crystal; symmetry; functional; result
Nb2CN; P4/mmm; LAK; "conventional cell volume (4 atoms) 45.00 Å³; volume per atom 11.25 Å³"
MoSi3C4; Cm; PBE; "conventional cell volume 358.6 Å³; number of atoms in the cell 32"
orthorhombic Li2PdSe2; Immm, orthorhombic; r²SCAN; "conventional cell volume 191.3 Å³; number of atoms in the cell 10"
monoclinic La2Ce3AcN6; C2/m, monoclinic; r²SCAN; "conventional cell volume 424.6 Å³; number of atoms in the cell 24"